{"formula": "LiTiVO4", "sg": "Imma", "xc": "r²SCAN+U", "cell volume [Å³]": 293.4, "number of atoms in the cell": 28}
{"formula": "Cr2NiAu", "sg": "P4/mmm", "xc": "PBEsol", "cell volume [Å³]": 51.17, "number of formula units Z": 1}
{"formula": "SrPd2SiAs", "sg": "I4mm", "xc": "PBEsol", "cell volume [Å³]": 185.4, "number of atoms in the cell": 10}
{"formula": "C22H14Br2F4N6O2Zn", "sg": "C2", "xc": "r²SCAN+rVV10", "cell volume (Z = 2) [Å³]": 1135}
{"formula": "Ca2CdZnTe2Se2", "sg": "Pmm2", "xc": "MACE-MPA-0+D3(BJ) (machine-learned potential)", "cell volume [Å³]": 266.6, "number of formula units Z": 1}
{"formula": "La4Zn4Ge2InSn", "sg": "Imm2", "xc": "HSE06", "cell volume [Å³]": 600.7, "number of atoms in the cell": 24}
{"formula": "CHf2O6", "sg": "C222", "xc": "PBEsol", "cell volume [Å³]": 314.8, "number of atoms in the cell": 18}
{"formula": "VFe2Ru", "sg": "F-43m", "xc": "r²SCAN", "cell volume [Å³]": 202.4, "number of formula units Z": 4, "volume per atom [Å³]": 12.65}
{"formula": "RbYHg4", "sg": "P6/mmm", "xc": "r²SCAN", "cell volume (6 atoms) [Å³]": 179.5}
{"formula": "lanthanum oxyiodide", "sg": "P4/nmm", "xc": "PBEsol", "cell volume [Å³]": 155.5, "number of formula units Z": 2}
{"formula": "Pt4Cu", "sg": "I4/m", "xc": "r²SCAN", "cell volume [Å³]": 146.3, "number of formula units Z": 2}
{"formula": "Nb3Ru", "sg": "Immm", "xc": "SCAN+rVV10", "cell volume [Å³]": 132.4, "number of atoms in the cell": 8}
{"formula": "Sn2CSi5", "sg": "P-42m", "xc": "SevenNet-0 (machine-learned potential)", "cell volume [Å³]": 160.5, "number of formula units Z": 1}
{"formula": "RbMnV2O7", "sg": "P2/c", "xc": "PBE+U", "cell volume (Z = 2) [Å³]": 296.8}
{"formula": "Y3PS2", "sg": "Immm", "xc": "SevenNet-l3i5 (machine-learned potential)", "cell volume (Z = 2) [Å³]": 263.3}
{"formula": "Ti6Ga2N", "sg": "Fm-3m", "xc": "HSE06", "cell volume [Å³]": 529.2, "number of formula units Z": 4}
{"formula": "RuPtAl2", "sg": "P4/mmm", "xc": "r²SCAN", "cell volume (4 atoms) [Å³]": 54.40, "volume per atom [Å³]": 13.60}
{"formula": "zinc-blende cadmium sulfide", "xc": "PET-OMat-S (machine-learned potential)", "cell volume (8 atoms) [Å³]": 209.2}
{"formula": "Sr2As2O2Te3", "sg": "C2/m", "xc": "HISS", "cell volume [Å³]": 456.7, "number of atoms in the cell": 18, "volume per atom [Å³]": 25.37}
{"formula": "Ti5Al2C3", "sg": "R-3m", "xc": "revTPSS", "cell volume (hexagonal axes) [Å³]": 391.3, "number of atoms in the cell": 30}
{"formula": "WSTe", "sg": "R3m", "xc": "PBE+D3(BJ)", "cell volume (hexagonal axes, 9 atoms) [Å³]": 183.1}
{"formula": "TiCr3", "sg": "Immm", "xc": "HSE06", "cell volume (8 atoms) [Å³]": 97.83}
{"formula": "YCoGe2", "sg": "Cmcm", "xc": "r²SCAN", "cell volume (Z = 4) [Å³]": 280.2}
{"formula": "Ta5Zn", "sg": "P-62m", "xc": "PET-OMAD-S (machine-learned potential)", "cell volume (Z = 1) [Å³]": 104.4}
{"formula": "hexagonal tantalum disilicide", "xc": "OFR2", "cell volume (Z = 3) [Å³]": 129.0, "volume per atom [Å³]": 14.33}
{"formula": "CaZnIn", "sg": "I4/mmm", "xc": "PET-OMat-S (machine-learned potential)", "cell volume [Å³]": 310.3, "number of atoms in the cell": 12, "volume per atom [Å³]": 25.86}
{"formula": "Al2AsSb", "sg": "P-4m2", "xc": "LDA", "cell volume [Å³]": 101.1, "number of atoms in the cell": 4}
{"formula": "Ba2DyNpO6", "sg": "C2/m", "xc": "r²SCAN", "cell volume [Å³]": 327.0, "number of formula units Z": 2}
{"formula": "Dion–Jacobson layered perovskite RbBiNb2O7", "xc": "r²SCAN", "cell volume (22 atoms) [Å³]": 332.6}
{"formula": "Sr2H4SeS3", "sg": "Cm", "xc": "PET-OMat-S+D3(BJ) (machine-learned potential)", "cell volume [Å³]": 434.5, "number of formula units Z": 2}
{"formula": "C15 LaIr2", "xc": "PBEsol", "cell volume [Å³]": 445.6, "number of formula units Z": 8, "volume per atom [Å³]": 18.57}
{"formula": "tantalum diarsenide", "sg": "P6_222", "xc": "LDA", "cell volume [Å³]": 145.7, "number of atoms in the cell": 9}